Computed values

formula & symmetry & functional & remark & result \\
\hline
K3PaS8 & I-42m & r2SCAN+rVV10 shifted to the HSE06 gap & - & theoretical absorption edge offset above E$_g$ 0.10 eV; threshold energy for direct absorption of 10 per micrometer 2.90 eV; α at 589 nm (direct transitions only) 0.00 per μm; ideal PCE at 0.5 μm absorber thickness (direct transitions only) 7.8 % \\
Na2TiS3 & C2/m & r2SCAN shifted to the HSE06 gap & - & theoretical absorption edge offset above E$_g$ 0.25 eV; threshold energy for direct absorption of 10 per micrometer 2.38 eV; α at 589 nm (direct transitions only) 0.00 per μm; ideal PCE at 0.5 μm absorber thickness (direct transitions only) 14.3 % \\
Cu$_2$ZnSiSe$_2$S$_2$ & C2, #5 & r2SCAN shifted to the HSE06 gap & - & theoretical absorption edge offset above E$_g$ 0.10 eV; threshold energy for direct absorption of 10 per micrometer 3.12 eV; α at 589 nm (direct transitions only) 0.68 per μm; ideal PCE at 0.5 μm absorber thickness (direct transitions only) 18.1 % \\
Li3Y2ScTe6 & C2/m & r2SCAN shifted to the HSE06 gap + SOC & - & theoretical absorption edge offset above E$_g$ 0.84 eV; threshold energy for direct absorption of 10 per micrometer 2.48 eV; α at 589 nm (direct transitions only) 2.6 per μm; ideal PCE at 0.5 μm absorber thickness (direct transitions only) 11.1 % \\
Ni$_2$MnSnO$_6$ & R3, #146 & r2SCAN+U shifted to the HSE06 gap & - & theoretical absorption edge offset above E$_g$ 0.22 eV; threshold energy for direct absorption of 10 per micrometer 2.76 eV; α at 589 nm (direct transitions only) 0.00 per μm; ideal PCE at 0.5 μm absorber thickness (direct transitions only) 9.5 % \\
EuHo2S4 & Pnma & r2SCAN shifted to the HSE06 gap & 4f levels left out & theoretical absorption edge offset above E$_g$ 0.00 eV; threshold energy for direct absorption of 10 per micrometer 2.65 eV; α at 589 nm (direct transitions only) 7.6 per μm; ideal PCE at 0.5 μm absorber thickness (direct transitions only) 29.8 % \\
vanadium(IV) oxide & Pnma, #62 & r2SCAN+U shifted to the HSE06 gap & - & theoretical absorption edge offset above E$_g$ 0.26 eV; threshold energy for direct absorption of 10 per micrometer 2.86 eV; α at 589 nm (direct transitions only) 0.00 per μm; ideal PCE at 0.5 μm absorber thickness (direct transitions only) 9.6 % \\
Na2PbUTe4 & P2/m & r2SCAN+rVV10 shifted to the HSE06 gap & - & theoretical absorption edge offset above E$_g$ 0.46 eV; threshold energy for direct absorption of 10 per micrometer 2.12 eV; α at 589 nm (direct transitions only) 8.9 per μm; ideal PCE at 0.5 μm absorber thickness (direct transitions only) 20.3 % \\
K2PbTh2Te6 & C2/m & r2SCAN+rVV10 shifted to the HSE06 gap & - & theoretical absorption edge offset above E$_g$ 0.28 eV; threshold energy for direct absorption of 10 per micrometer 2.86 eV; α at 589 nm (direct transitions only) 0.00 per μm; ideal PCE at 0.5 μm absorber thickness (direct transitions only) 8.1 % \\
CaY$_2$IrO$_6$ & P2$_1$/c, #14 & r2SCAN shifted to the HSE06 gap & - & theoretical absorption edge offset above E$_g$ 0.10 eV; threshold energy for direct absorption of 10 per micrometer 1.76 eV; α at 589 nm (direct transitions only) 6.4 per μm; ideal PCE at 0.5 μm absorber thickness (direct transitions only) 20.4 % \\
CuCoZrS$_4$ & Imma, #74 & r2SCAN shifted to the HSE06 gap & - & theoretical absorption edge offset above E$_g$ 0.05 eV; threshold energy for direct absorption of 10 per micrometer 1.26 eV; α at 589 nm (direct transitions only) 36 per μm; ideal PCE at 0.5 μm absorber thickness (direct transitions only) 27.0 % \\
RbNi$_2$Se$_3$ & R-3m, #166 & r2SCAN shifted to the HSE06 gap & - & theoretical absorption edge offset above E$_g$ 0.07 eV; threshold energy for direct absorption of 10 per micrometer 1.42 eV; α at 589 nm (direct transitions only) 32 per μm; ideal PCE at 0.5 μm absorber thickness (direct transitions only) 29.9 % \\
Sr10MgRu4O20 & I4/m & r2SCAN shifted to the HSE06 gap & - & theoretical absorption edge offset above E$_g$ 0.12 eV; threshold energy for direct absorption of 10 per micrometer 1.20 eV; α at 589 nm (direct transitions only) 27 per μm; ideal PCE at 0.5 μm absorber thickness (direct transitions only) 23.7 % \\
GeAsTe$_3$ & P-31m, #162 & r2SCAN+rVV10 shifted to the HSE06 gap & - & theoretical absorption edge offset above E$_g$ 0.41 eV; threshold energy for direct absorption of 10 per micrometer 1.41 eV; α at 589 nm (direct transitions only) 49 per μm; ideal PCE at 0.5 μm absorber thickness (direct transitions only) 16.8 % \\
ScZrMoO6 & P42nm & r2SCAN+U shifted to the HSE06 gap & - & theoretical absorption edge offset above E$_g$ 0.11 eV; threshold energy for direct absorption of 10 per micrometer 3.62 eV; α at 589 nm (direct transitions only) 0.19 per μm; ideal PCE at 0.5 μm absorber thickness (direct transitions only) 13.5 % \\
MgIrTlH$_6$ & P312, #149 & r2SCAN shifted to the HSE06 gap & - & theoretical absorption edge offset above E$_g$ 1.15 eV; threshold energy for direct absorption of 10 per micrometer 4.25 eV; α at 589 nm (direct transitions only) 0.00 per μm; ideal PCE at 0.5 μm absorber thickness (direct transitions only) 0.7 % \\
KNaPo & Pnma, #62 & r2SCAN shifted to the HSE06 gap + SOC & - & theoretical absorption edge offset above E$_g$ 0.10 eV; threshold energy for direct absorption of 10 per micrometer 2.83 eV; α at 589 nm (direct transitions only) 4.3 per μm; ideal PCE at 0.5 μm absorber thickness (direct transitions only) 30.2 % \\
C$_{22}$H$_{12}$S$_2$ & P1, #1 & r2SCAN+rVV10 shifted to the HSE06 gap & - & theoretical absorption edge offset above E$_g$ 0.06 eV; α at 589 nm (direct transitions only) 6.1 per μm; ideal PCE at 0.5 μm absorber thickness (direct transitions only) 22.5 % \\
Gd$_2$MnN$_3$ & Immm, #71 & r2SCAN shifted to the HSE06 gap & - & theoretical absorption edge offset above E$_g$ 0.16 eV; threshold energy for direct absorption of 10 per micrometer 1.35 eV; α at 589 nm (direct transitions only) 25 per μm; ideal PCE at 0.5 μm absorber thickness (direct transitions only) 27.6 % \\
SrMgRu2O8 & P-3m1 & r2SCAN shifted to the HSE06 gap & - & theoretical absorption edge offset above E$_g$ 0.12 eV; threshold energy for direct absorption of 10 per micrometer 2.76 eV; α at 589 nm (direct transitions only) 0.00 per μm; ideal PCE at 0.5 μm absorber thickness (direct transitions only) 11.1 % \\
Cs2LaPuS4 & P2/m & r2SCAN+rVV10 shifted to the HSE06 gap & - & theoretical absorption edge offset above E$_g$ 0.34 eV; threshold energy for direct absorption of 10 per micrometer 4.02 eV; α at 589 nm (direct transitions only) 0.00 per μm; ideal PCE at 0.5 μm absorber thickness (direct transitions only) 12.8 % \\
Ca3UP4 & P2/c & r2SCAN shifted to the HSE06 gap + SOC & - & theoretical absorption edge offset above E$_g$ 0.08 eV; threshold energy for direct absorption of 10 per micrometer 1.58 eV; α at 589 nm (direct transitions only) 25 per μm; ideal PCE at 0.5 μm absorber thickness (direct transitions only) 30.3 % \\
K$_3$IrO$_5$ & P3$_1$21, #152 & r2SCAN shifted to the HSE06 gap & - & theoretical absorption edge offset above E$_g$ 0.09 eV; threshold energy for direct absorption of 10 per micrometer 2.41 eV; α at 589 nm (direct transitions only) 0.00 per μm; ideal PCE at 0.5 μm absorber thickness (direct transitions only) 11.5 % \\
ordered W$_{0.75}$Mo$_{0.25}$TeSe & P3m1, #156 & r2SCAN+rVV10 shifted to the HSE06 gap & - & theoretical absorption edge offset above E$_g$ 0.91 eV; threshold energy for direct absorption of 10 per micrometer 1.80 eV; α at 589 nm (direct transitions only) 23 per μm; ideal PCE at 0.5 μm absorber thickness (direct transitions only) 8.7 % \\